First-principles data

AgFeNiAl in F-43m by PET-OMat-S (machine-learned potential) -> unit cell volume (Z = 4) 220.2 Å³